We ran optB88-vdW on Co4PtNi [Pmm2, No. 25] and found that its net moment is 1.2 μB/atom. When RaAg6Se4 [I4/mmm] is calculated with DFT-HSE06, the calculated least direct gap is 0.17 eV, the calculated band gap with spin-orbit coupling is 0.06 eV and the calculated least direct gap with spin-orbit coupling is 0.06 eV. When SiSeS [Ima2, No. 46] is calculated with DFT-r2SCAN (remark: signs depend on the cell's orientation), the second-harmonic coefficient (d33) is -3.04 pm/V, the second-harmonic coefficient (d32) is -0.65 pm/V and the second-harmonic coefficient (d31) is -0.54 pm/V. When Ba2GaSbS5 [Pnma, No. 62] is calculated with r²SCAN+rVV10, the electron mass (along b) is 0.39 m_e, the electron mass (along c) is 0.71 m_e and the electron mass (along a) is 1.0 m_e. We ran DFT-r2SCAN on a (001)-oriented surface of PdAg2S [Cmcm, No. 63] (top layer Ag2S, then Pd) and found that its work function is 4.9 eV. We ran r²SCAN+rVV10 on a (112)-oriented surface of RbAuH3 [I4/mmm, No. 139] and found that its surface energy is 0.3 J/m2. We ran DFT-r2SCAN on La4Zn5Ge6 [Cmc21, No. 36] and found that its electrons per atom (filled shells, La 5d) is 2.2, its band centre from the Fermi level (filled shells, La 5d) is -2.66 eV, its electrons per atom (filled shells, La 4f) is 0.2, its band centre from the Fermi level (filled shells, La 4f) is -1.67 eV, its electrons per atom (filled shells, Zn 3d) is 10 and its band centre from the Fermi level (filled shells, Zn 3d) is -7.63 eV. When SrPdGe [I41md, No. 109] is calculated with DFT-r2SCAN, the energy of formation is -0.8 eV/atom. We ran r²SCAN+rVV10 on tetragonal CuInS2(101) deposited on tetragonal CuAlSe2(101) and found that its work of separation is 1.37 J/m², its shortest distance across is 2.25 Å and its interface dipole is 0.18 eV. When Cr on Cd's site in zinc-blende CdTe [F-43m] is calculated with r²SCAN+rVV10 with HSE06 band edges, the transition level above valence band (+1/0) is 0.39 eV, the transition level below conduction band (+1/0) is 1.18 eV, the transition level above valence band (0/-1) is 1.26 eV and the transition level below conduction band (0/-1) is 0.32 eV. Measurements on CdTe (F-43m) find a defect level above the valence band of 1.3 eV (for Cr, single acceptor (0/-)). When Mg3IrPd2Sn3 [P-62m, No. 189] is calculated with DFT-r2SCAN, the colour CIELAB (L*) is 80, the colour CIELAB (a*) is -2, the colour CIELAB (b*) is 9 and the colour CIELAB (C*) is 10. We ran DFT-r2SCAN on Ti4Ru5Zn [P4/mmm, No. 123] and found that its bulk modulus is 222 GPa. When Ba2HfSnO6 [Fm-3m, No. 225] is calculated with DFT-r2SCAN, the rms displacement along one axis at 298 K (Ba) is 0.076 Å, the rms displacement along one axis at 298 K (Hf) is 0.052 Å, the rms displacement along one axis at 298 K (Sn) is 0.049 Å and the rms displacement along one axis at 298 K (O) is 0.086 Å. We ran r²SCAN+rVV10 on Sn0.7Ge0.3Ox glass (remark: a learned potential made the glass) and found that its Cahill-Pohl minimum thermal conductivity at 300 K is 0.90 W/(m K), its Cahill-Pohl minimum thermal conductivity at high temperature is 1.0 W/(m K), its longitudinal speed of sound is 4.82 km/s and its transverse speed of sound is 2.53 km/s. We ran r²SCAN+rVV10 on CsLaTe2 [R-3m, No. 166] and found that its elastic constant (C11) is 48.8 GPa, its elastic constant (C12) is 14.8 GPa, its elastic constant (C13) is 19.5 GPa, its elastic constant (C33) is 47.0 GPa, its elastic constant (C44) is 18.9 GPa and its elastic constant (C14) is 8.6 GPa. We ran HSE12s on PbH3F [Pnma, No. 62] and found that its calculated band gap is 5.7 eV.